Calculated properties

## monoclinic W<sub>3</sub>GaAl<sub>3</sub>Ge<sub>2</sub> (C2), neutral Vac<sub>Al</sub> (next to 3 Ga, 2 Ge and 5 W), 27-atom supercell
r2SCAN+D3(BJ)+SOC results
density of states within about 0.4 eV of the Fermi level: 0.282 states/eV per atom

## MAX-phase V<sub>2</sub>GaC
LDA results
density of states within about 0.4 eV of the Fermi level: 0.584 states/eV per atom

## monoclinic Pt<sub>5</sub>Pd<sub>7</sub> (Cm)
PBEsol results
density of states within about 0.4 eV of the Fermi level: 1.602 states/eV per atom

## V3Cr4 (R-3), at 2.5 GPa
BEEF-vdW results
density of states within about 0.4 eV of the Fermi level: 0.922 states/eV per atom